Computed values

compound, space group, method, remark, result
Ga2Cu3Ag3, P-6m2, GGA-PBE, -, cell volume V 121.4 Å³; number of atoms in the cell 8
Ni5FeO6, C2/m, GGA-PBE, not the ground state, cell volume V (24 atoms) 229.6 Å³
Cu3Ru2Mo3, R32, HISS, -, cell volume V (hexagonal axes) 328.0 Å³; number of atoms in the cell 24
ScRb2F5, P4/mmm, r²SCAN+rVV10, -, cell volume V 157.2 Å³; number of formula units Z 1; volume per atom 19.65 Å³
LuNiCuZn, R3m, PET-OMat-S (machine-learned potential), -, "cell volume V (hexagonal axes, Z = 3) 195.7 Å³; volume per atom 16.31 Å³"
Bi3ScAs4, Pm, r²SCAN+rVV10, -, cell volume V (8 atoms) 203.0 Å³
Cu2Ni7, P-31m, r²SCAN, doubtful, cell volume V 96.36 Å³; number of atoms in the cell 9; volume per atom 10.71 Å³
Pd3Ge, Pm-3m, PET-MAD-S 1.6 (machine-learned potential), -, cell volume V (4 atoms) 58.61 Å³